K2Mg2Si2O7 in #162 | r2SCAN | unit cell volume 146.8 Å³ | number of formula units Z 1
rock-salt lead sulfide | PBEsol | unit-cell volume 204.9 Å³ | number of formula units Z 4 | volume per atom 25.62 Å³
Ag2CdGeS4 in #121 | PBEsol | cell volume (16 atoms) 356.7 Å³
Bi4Se3 in #166 | PBE | cell volume V (hexagonal axes) 672.2 Å³ | number of atoms in the cell 21
Ru2Ge3 in #116 | SCAN | volume of the conventional unit cell (Z = 4) 299.8 Å³ | volume per atom 14.99 Å³
LiScO2 (lithium scandate) in #92 | PBEsol | unit cell volume (16 atoms) 204.7 Å³
SrNiRhSi2 in #119 | r2SCAN | conventional cell volume (Z = 2) 173.0 Å³ | volume per atom 17.30 Å³
AgAuCd4Ga2O8 in #5 | PBEsol | conventional cell volume 475.5 Å³ | number of atoms in the cell 32 | volume per atom 14.86 Å³